{"compound": "Rh2ZrO5", "space_group": "C2/c", "method": "r2SCAN", "cell volume (Z = 4) [Å³]": 369.0}
{"compound": "SrCaRuH6", "space_group": "F-43m", "method": "SCAN", "unit cell volume [Å³]": 403.2, "number of formula units Z": 4}